First-principles data

When a W–Ca defect pair (W(Hf)–Ca(Hf)) in monoclinic hafnium oxide is calculated with HSE06 hybrid DFT (remark: the host may rearrange around Ca_Hf(0)), the binding energy Eb (neutral pair from neutral constituents, positive = bound) is 5.03 eV.